DFT results

Q: What does r2SCAN give for Au3Sb (Cmcm)?
A: The number of electrons in occupied 5d states per Au atom is 9.7, the occupied Au 5d band centre relative to E_F is -4.52 eV, the number of electrons in occupied 5s states per Sb atom is 1.9, the occupied Sb 5s band centre relative to E_F is -9.33 eV, the number of electrons in occupied 5p states per Sb atom is 3.4 and the occupied Sb 5p band centre relative to E_F is -4.08 eV.

Task: estimate the r2SCAN result for ZnHfRuO6 (P6322).
Answer: cell volume per atom 11.3 Å³ per atom

Task: estimate the HSE06+SOC result for Si0.625Ge0.34375Sn0.03125/Si on Si(001).
Answer: band offset CBM(Si) − CBM(Si₀.₆₂₅Ge₀.₃₄₃₇₅Sn₀.₀₃₁₂₅) -0.101 eV, band offset VBM(Si₀.₆₂₅Ge₀.₃₄₃₇₅Sn₀.₀₃₁₂₅) − VBM(Si) 0.471 eV, computed bandgap of Si₀.₆₂₅Ge₀.₃₄₃₇₅Sn₀.₀₃₁₂₅ 0.753 eV and computed bandgap of Si 1.12 eV

Task: estimate the r2SCAN result for the (0001) surface of Mn4CuZnGa2 (R-3m).
Answer: work function φ 4.36 eV

Task: estimate the r2SCAN result for BCuSe₂ (#12) (at 300 K).
Answer: cubic anharmonic force as a percentage of the harmonic force at classical thermal displacements 19 and percentage of κ_lat carried by phonon coherences 7

Task: estimate the r2SCAN result for Au₂Pd₃Ti (#65).
Answer: lowest zone-center optical phonon frequency (negative if imaginary) 82.99 cm^-1

Q: What does r2SCAN+SOC give for Co₃Mn₃S₈ (#166)?
A: The MAE/V is 0.041 MJ/m³, the E_MAE is 0.020 meV per magnetic atom and the net spin magnetization is 0.20 T.

Task: estimate the r2SCAN result for CoTi2Se4 (C2/m).
Answer: density of electronic states at ε_F 0.46 per eV per atom

Q: What does SCAN+rVV10 give for CaCoO2 (Cmmm) (remark: doubtful: it includes the strain energy of another functional's geometry)?
A: The formation enthalpy is -2.15 eV atom⁻¹.

Task: estimate the r2SCAN result for Fe₂MgO₉Sr₃ (#164) (remark: doubtful).
Answer: computed E_gap 0.51 eV

Q: What does r2SCAN+U give for O₇P₂V (#2)?
A: The convex hull distance ΔE_hull is 0.0 meV per atom and the crystal density is 2.71 g cm⁻³.

Task: estimate the r2SCAN+rVV10 with HSE06 band edges result for an Ac vacancy defect in Ac₂BiRb₃S₆ (#12) (in the growth that favours it most) (remark: further charges may be stable).
Answer: formation energy ΔE_f with the Fermi level at the center of the bandgap 0.90 eV

Task: estimate the r2SCAN result for O₆Sr₃Te (#14).
Answer: shortest Te–O bond length 1.93 Å and shortest Sr–O bond length 2.41 Å

Task: estimate the r2SCAN+U result for RbNa2CrO4 (I-42m).
Answer: convex hull distance ΔE_hull 6 meV per atom and crystal density 3.31 g cm⁻³

Q: What does r2SCAN give for Cu₄Pt₃Ti₂ (#12)?
A: The plasma frequency ω_p is 3.68 eV, the rms Fermi velocity ⟨v_F²⟩^(1/2) is 4.19 ×10⁵ m/s, the ρ_0λ product is 18.0 ×10⁻¹⁶ Ω m², the minimum unscreened plasma frequency is 3.05 eV, the highest plasma frequency ω_p in any direction is 4.25 eV and the electrical resistivity times electron mean free path (ρ·λ) for transport along the best axis is 13.3 ×10⁻¹⁶ Ω m².

Q: What does r2SCAN give for Ni₁₅Ti₄Zn (#123)?
A: The average QTAIM atomic volume of Ti is 8.8 Å3, the average QTAIM atomic volume of Ni is 12.0 Å3 and the average QTAIM atomic volume of Zn is 10.5 Å3.

Q: What does r2SCAN+rVV10 give for β-PbF₂ (111) deposited on orthorhombic PbBi₂S₄ (100), fit 2?
A: The ideal work of separation (W_sep) is 0.532 J m-2, the shortest film–substrate distance is 2.41 Å and the interface dipole is -0.121 eV.

Q: What does r2SCAN give for HfSnZr₂ (#123)?
A: The reflectance (λ = 450 nm) is 52 %, the reflectance (λ = 550 nm) is 47 %, the reflectance (λ = 633 nm) is 53 % and the reflectance (λ = 650 nm) is 58 %.

Q: What does r2SCAN+U+rVV10 shifted to the HSE06 gap give for Fe₃H₁₀NO₁₄S₂ (#5)?
A: The refractive index at 589 nm in a direction 17° from the a axis is 1.77, the n(589 nm) at 50° from c is 1.82 and the refractive index for 589 nm light polarised parallel to the b-axis is 1.84.
In experiments on Fe3H10NO14S2 (ammoniojarosite, R-3m), the refractive index is 1.8 (at 589 nm, in the basal plane).

Q: What does r2SCAN+rVV10 give for Cmcm CaAg(010) on P42/mnm RuO2(110)?
A: The ideal work of separation (W_sep) is 2.93 J m-2, the shortest film–substrate distance is 2.16 Å and the contact potential V_c is -2.82 eV.

Task: estimate the r2SCAN result for CuLaO₃Rb (#12).
Answer: convex hull distance ΔE_hull 0.0 meV per atom, cohesive energy 5.04 eV atom⁻¹ and crystal density 5.69 g cm⁻³

Task: estimate the an independent-particle absorption spectrum (r2SCAN+rVV10, shifted to HSE06's gap) result for ordered In₀.₅Al₀.₅Sb (#115).
Answer: E(α = 1 μm⁻¹) 1.36 eV, static birefringence Δn (IPA) 0.005, difference in optical absorption threshold between polarizations 0.18 eV, static refractive index in the independent-particle approximation 3.39, independent-particle electronic dielectric constant 11.47 and theoretical maximum solar cell efficiency for a film 50 nm thick 14.6 %

Q: What does r2SCAN+U give for Cr₂NiO₈Sr (#148)?
A: The mean-field critical temperature is 11 K and the paramagnetic Curie temperature θ_p is 11 K.

Task: estimate the r2SCAN result for B₄BiPSb₂ (#160).
Answer: formation enthalpy 0.37 eV atom⁻¹

Q: What does r2SCAN+rVV10 with HSE06 band edges give for monolayer BiOCl stacked on monolayer Bi₂Te₃ (remark: this method failed a lab check: barrier for holes)?
A: The band offset VBM(Bi₂Te₃) − VBM(BiOCl) is 2.55 eV.

Task: estimate the r2SCAN+rVV10 result for Br₉Hf₂Rb (#13).
Answer: K_0 14 GPa

Task: estimate the r2SCAN result for NiPo (P63/mmc).
Answer: plasma frequency ω_p 6.14 eV, rms Fermi velocity ⟨v_F²⟩^(1/2) 6.71 ×10⁵ m/s, ρ_0λ product 9.27 ×10⁻¹⁶ Ω m², minimum unscreened plasma frequency 5.94 eV, highest plasma frequency ω_p in any direction 6.53 eV and electrical resistivity times electron mean free path (ρ·λ) for transport along the best axis 7.83 ×10⁻¹⁶ Ω m²

Task: estimate the HSE06 result for Sn on In's site in Li2In2SiSe6 (Cc) (site 4a at 0.02 0.4 0.31).
Answer: E(0/+1) - E_VBM 1.71 eV, E_CBM - E(0/+1) 0.74 eV, E(−1/0) - E_VBM 1.86 eV and E_CBM - E(−1/0) 0.60 eV

Task: estimate the r2SCAN result for Pd₂YZn₁₀ (#69).
Answer: plasma frequency ω_p 5.43 eV, rms Fermi velocity ⟨v_F²⟩^(1/2) 6.59 ×10⁵ m/s, ρ_0λ product 11.9 ×10⁻¹⁶ Ω m², minimum unscreened plasma frequency 5.23 eV, highest plasma frequency ω_p in any direction 5.62 eV and electrical resistivity times electron mean free path (ρ·λ) for transport along the best axis 11.7 ×10⁻¹⁶ Ω m²

Task: estimate the r2SCAN+U result for CuNi2Ge4O12 (P-1).
Answer: average QTAIM atomic volume of Cu 10.0 Å3, average QTAIM atomic volume of Ni 8.0 Å3, average QTAIM atomic volume of Ge 7.7 Å3 and average QTAIM atomic volume of O 13.1 Å3

Task: estimate the HSE06 result for electrons trapped by the film itself in a-Al₄₀O₆₀ (at.%) (remark: this method missed its lab check; a learned potential made the glass).
Answer: standard deviation of the vertical -1 → 0 trap level above the valence band edge, taken over sites 0.42 eV and standard deviation of the vertical -2 → -1 trap level above the valence band edge, taken over sites 0.30 eV

Task: estimate the r2SCAN result for B₇TaY₃ (#63).
Answer: average interband ε₂ between 800 and 2500 nm 23